LaCuOTe (P4/nmm)
functional: DFT (r2SCAN)
unit cell volume: 163.7 Å³
number of atoms in the cell: 8

CdInAlTe4 (I-4)
functional: HSEsol
cell volume V (Z = 2): 461.0 Å³

ScZn3 (Pm-3m)
functional: DFT-PBEsol
conventional cell volume: 64.22 Å³
number of atoms in the cell: 4

Ga2AlN3 (P6_3mc)
functional: PET-OMat-S (machine-learned potential)
cell volume V (12 atoms): 136.5 Å³

LaOs2Hg2C (P4/mmm)
functional: DFT-PBEsol
unit-cell volume (Z = 1): 108.1 Å³
volume per atom: 18.01 Å³

In2BiTe (P4/mmm)
functional: r2SCAN+rVV10
unit cell volume: 119.2 Å³
number of atoms in the cell: 4

Zr2Cr3Ir (R-3m)
functional: DFT-PBEsol
unit cell volume (hexagonal axes, Z = 3): 270.4 Å³

HfW2CrN2 (P4mm)
functional: DFT (LDA)
volume of the unit cell (Z = 1): 68.72 Å³

MgFeNi2C (P4/mmm)
functional: OFR2
remark: doubtful
unit cell volume (Z = 1): 54.90 Å³
volume per atom: 10.98 Å³

IrTaO4 (I41md)
functional: SevenNet-0 (machine-learned potential)
cell volume V: 281.3 Å³
number of formula units Z: 4

Sc3HO2S2 (P3m1)
functional: r2SCAN+rVV10
unit cell volume (Z = 1): 104.4 Å³

ScLuTi2O6 (P-3m1)
functional: DFT-PBE
cell volume V (10 atoms): 120.5 Å³
volume per atom: 12.05 Å³

Pb4CdTeS4 (Immm)
functional: MACE-MPA-0 (machine-learned potential)
unit-cell volume (Z = 2): 550.7 Å³

pyrochlore Y2Hf2O7
functional: DFT (r2SCAN)
unit-cell volume (Z = 8): 1144 Å³

HfW24O50 (P3)
functional: DFT (r2SCAN)
conventional cell volume: 817.5 Å³
number of atoms in the cell: 75
volume per atom: 10.90 Å³

calcite-type AlBO3
functional: hybrid DFT (HSE06)
unit cell volume (hexagonal axes, 30 atoms): 236.7 Å³

AgIn2Sn2 (Fmm2)
functional: DFT-PBEsol
unit-cell volume: 480.0 Å³
number of atoms in the cell: 20
volume per atom: 24.00 Å³

AlInB8P6Sb4 (Pm)
functional: hybrid DFT (HSE06)
cell volume: 323.8 Å³
number of formula units Z: 1

Zn2Si2As3P (C2)
functional: hybrid DFT (HSE06)
volume of the conventional unit cell: 335.5 Å³
number of atoms in the cell: 16

Pt2Si3 (P6_3/mmc)
functional: DFT-PBEsol
conventional cell volume: 158.0 Å³
number of formula units Z: 2

NiMn2Se3 (P21/m)
functional: r2SCAN+rVV10
cell volume V: 231.6 Å³
number of atoms in the cell: 12

YLu3Ni4Sb4 (P-43m)
functional: DFT (LDA)
cell volume (Z = 1): 230.3 Å³

OsInGa2 (Pmn2_1)
functional: DFT (r2SCAN)
unit-cell volume (16 atoms): 311.4 Å³

ZnSiH6 (Imma)
functional: PET-OMat-S (machine-learned potential)
unit cell volume: 385.8 Å³
number of formula units Z: 4